1. BaPtZnGe<sub>2</sub> (I-4m2): DFT-r2SCAN n(Ba 5p) per atom summed over filled states 6.0, occupied Ba 5p band centre relative to E<sub>F</sub> -13.28 eV, n(Pt 5d) per atom summed over filled states 9.1, occupied Pt 5d band centre relative to E<sub>F</sub> -3.28 eV, n(Zn 3d) per atom summed over filled states 10, occupied Zn 3d band centre relative to E<sub>F</sub> -7.53 eV
2. VMn<sub>5</sub>Al<sub>4</sub> (P4/mmm): r²SCAN with spin–orbit coupling μ₀M_spin 1.19 T
3. VS (Cmcm), at 600 K: DFT-r2SCAN frequency below which phonons contribute 50% of κ<sub>L</sub> 96 cm^-1, frequency below which phonons contribute 90% of κ<sub>L</sub> 193 cm^-1
4. C10H7BrN2O2 (P-1): r²SCAN+rVV10 stiffness matrix element C<sub>45</sub> -4.4 GPa, stiffness matrix element C<sub>46</sub> 2.3 GPa, stiffness matrix element C<sub>56</sub> -1.9 GPa
5. Hf<sub>2</sub>MoNi (P4/mmm): DFT-r2SCAN spectral width of the indefinite-permittivity range 0.00 eV, absorptive part ε<sub>2</sub> of the interband dielectric function averaged from 800 to 2500 nm 42
6. MgZnSn<sub>2</sub>As<sub>4</sub> (Fmm2): DFT-HSE06 (remark: doubtful: it includes the strain energy of another functional's geometry) energy per atom referenced to the I-4 atomic arrangement 8.602 meV per atom
7. CuCo<sub>2</sub>F<sub>6</sub> (P4<sub>2</sub>/mnm): r²SCAN+U V<sub>zz</sub> at the Cu nucleus 27.7 ×10²¹ V/m², copper electric field gradient (EFG) asymmetry parameter 0.26, size of the Cu NMR quadrupolar coupling C<sub>Q</sub> 147 MHz, maximum copper nuclear quadrupole resonance (NQR) frequency 74.5 MHz, V<sub>zz</sub> at the Co nucleus -9.36 ×10²¹ V/m², cobalt electric field gradient (EFG) asymmetry parameter 0.29
8. BaSmAuTe<sub>3</sub> (Cmcm): r²SCAN+rVV10 (remark: 4f levels left out) energy above the convex hull 0.0 meV per atom, mass density 7.46 g/cm^3, formation enthalpy with spin-orbit coupling -1.455 eV per atom
9. Sr<sub>2</sub>Pt<sub>3</sub>AlSi<sub>4</sub> (P-4m2): DFT-r2SCAN imaginary part of the dielectric constant due to interband transitions at 0.5 eV 71, imaginary part of the dielectric constant due to interband transitions at 0.75 eV 33, imaginary part of the dielectric constant due to interband transitions at 1 eV 24, imaginary part of the dielectric constant due to interband transitions at 1.25 eV 19, imaginary part of the dielectric constant due to interband transitions at 1.5 eV 19, imaginary part of the dielectric constant due to interband transitions at 2 eV 10
10. Ag2ZnTiS4 (I-4), (1 1 2) surface: DFT-r2SCAN surface formation energy 0.5 J m-2
11. ScZnAsO (R-3m): DFT-PBEsol (remark: without LO-TO splitting) highest-frequency Γ mode without LO–TO splitting 524 cm^-1
12. Ge<sub>2</sub>Se<sub>3</sub>S (Cm): r²SCAN+rVV10 (remark: elastically unstable) mass density 4.05 g/cm^3
13. Sc<sub>3</sub>RhS<sub>6</sub> (R-3): DFT-r2SCAN energy above the convex hull 94 meV per atom, crystal binding energy relative to isolated atoms 5.24 eV per atom, mass density 3.61 g/cm^3
14. Fr<sub>2</sub>NiPo<sub>2</sub> (Immm): r²SCAN+rVV10 n(Ni 3d) per atom summed over filled states 8.9, occupied Ni 3d band center relative to the valence band maximum -1.03 eV, n(Po 6p) per atom summed over filled states 4.8, occupied Po 6p band center relative to the valence band maximum -2.28 eV
15. PdSb<sub>2</sub>O<sub>6</sub> (P4<sub>2</sub>/mnm), at a temperature of 300 K: DFT-r2SCAN 50% thermal conductivity accumulation frequency at 100 nm grain size 114 cm^-1, 90% thermal conductivity accumulation frequency at 100 nm grain size 211 cm^-1
16. Ag3ZrTe4 (P-43m), (100) surface: DFT-r2SCAN work function Φ 5.1 eV
17. V<sub>2</sub>MoAl (P4<sub>2</sub>/mmc): MACE-MPA-0 (machine-learned potential) stiffness matrix element C44 53.24 GPa, Poisson's ratio (Hill) 0.312, longitudinal sound speed in the polycrystalline material 6.205 km s⁻¹, v<sub>t</sub> (polycrystal) 3.244 km s⁻¹, θ<sub>D</sub>^el 443.3 K
18. Fe<sub>2</sub>ScSnO<sub>6</sub> (P1): r²SCAN+U avg. Bader charge (Fe) 1.68 e, avg. Bader charge (Sc) 2.13 e, avg. Bader charge (Sn) 2.55 e, avg. Bader charge (O) -1.34 e
19. La<sub>3</sub>Ni<sub>2</sub>Ag<sub>4</sub> (C2/m): DFT-r2SCAN V<sub>zz</sub> at the Ni nucleus -5.25 ×10²¹ V/m², nickel electric field gradient (EFG) asymmetry parameter 0.96, size of the Ni NMR quadrupolar coupling C<sub>Q</sub> 20.6 MHz, maximum nickel nuclear quadrupole resonance (NQR) frequency 11.8 MHz
20. GaBiTeSe (Cm): DFT-r2SCAN (remark: doubtful) harmonic average of the effective mass of holes over crystal directions 0.080 m₀
21. CuMg<sub>2</sub>InS<sub>4</sub> (I-42m): r²SCAN+rVV10 r2SCAN-BTE phonon thermal conductivity at 300 K, maximised over all directions 9.37 W/(m·K)
22. BaSrAu<sub>3</sub>Al<sub>4</sub>As (Pmm2): DFT-PBEsol ΔE<sub>f</sub> -0.6 eV per atom
23. K2SmP2S7 (C2): r²SCAN+rVV10 stiffness matrix element C<sub>44</sub> 1.0 GPa, stiffness matrix element C<sub>55</sub> 2.8 GPa, stiffness matrix element C<sub>66</sub> 14.5 GPa, stiffness matrix element C<sub>15</sub> 3.8 GPa, stiffness matrix element C<sub>25</sub> 2.9 GPa, stiffness matrix element C<sub>35</sub> 3.8 GPa
24. La5YO9 (P3m1): GW (G₀W₀@PBEsol) computed energy band gap 5.7 eV
25. Os2Si (C2/m): DFT-r2SCAN net spin moment 0.0 μB per atom
26. Li<sub>2</sub>CeThTe<sub>4</sub> (P2/m): r²SCAN+rVV10 ρλ along the worst axis 71.5 ×10⁻¹⁶ Ω m²
27. NaLuSe2 (R-3m): r²SCAN+rVV10 energy above the convex hull 0.0 meV per atom, crystal binding energy relative to isolated atoms 4.71 eV per atom, mass density 6.13 g/cm^3
28. BeHgZnTe<sub>3</sub> (Imm2): DFT-r2SCAN (remark: without LO-TO splitting) highest-frequency Γ mode without LO–TO splitting 439 cm^-1
29. Mg4Ni2Ga3 (C2/m): DFT-r2SCAN L* (CIELAB colour) 79, CIE a* 4, b* value 1, colour coordinate C* (CIELAB) 4
30. Na<sub>2</sub>AuP (Cmcm): DFT-HSE06 computed minimum direct band gap 0.81 eV, computed band gap in the presence of spin-orbit coupling 0.67 eV, computed min. direct gap (incl. SOC) 0.73 eV
31. Rb<sub>2</sub>SrPa<sub>2</sub>O<sub>7</sub> (I4/mmm): DFT-r2SCAN n(O 2p) per atom summed over filled states 4.8, occupied O 2p band center relative to the valence band maximum -1.89 eV
32. Ta<sub>2</sub>O<sub>5</sub> (Cmmm), pressurized to 1.5 GPa: DFT-PBEsol (remark: without LO-TO splitting) highest-frequency Γ mode without LO–TO splitting 866 cm^-1